First-principles data

Crystal	Space group	Method	Result
Mg6Cu2Al	Immm	r2SCAN meta-GGA	ΔE_hull 82 meV per atom; cohesion energy 2.45 eV/atom; DOS at the Fermi level 0.31 per eV per atom; bare electronic specific heat coefficient γ 6.57 mJ/(mol K²); D_calc 2.91 g/cm³
Cu6MoO8	No. 148	harmonic phonons (r2SCAN+U, with PBEsol+U's Born charges)	upper limit over lower limit of the lowest-frequency gap in the r2SCAN+U phonon spectrum (set to 1 without a gap) 1; r2SCAN+U ZPE 66.2 meV per atom; vibrational contribution to the entropy at T = 298 K from r2SCAN with a Hubbard U correction 276 J/(mol K); phonon heat capacity at 298 K in the harmonic approximation (r2SCAN+U) 286 J/(mol K)